First-principles data

formula	space group	functional	V/N [Å³/atom]
strontium dodecahydro-closo-dodecaborate	P31c	r2SCAN	9.8